First-principles data

- CrMnO4Tl [P1, triclinic]: r²SCAN+rVV10 unit cell volume 303.9 Å³, number of formula units Z 3
- As3Ca5FO12 [P-1, triclinic]: r²SCAN unit cell volume (42 atoms) 560.3 Å³
- Cs2F5In [P4/mmm, tetragonal]: HSE06 unit cell volume (Z = 1) 194.9 Å³
- Hg2Zn4S2Te3Se [Cm]: r²SCAN unit cell volume (Z = 2) 638.6 Å³, volume per atom 26.61 Å³